Simulation summary

We ran DFT (r2SCAN) on HgMn4PaS8 (R3m, #160) and found that its energy above hull is 33 meV/atom, its cohesive energy is 4.19 eV/atom, its states at Fermi level is 0.30 per eV per atom, its unenhanced Sommerfeld coefficient is 9.8 mJ/(mol K²), its density is 5.02 g/cm³ and its formation energy with spin-orbit coupling is -1.094 eV/atom.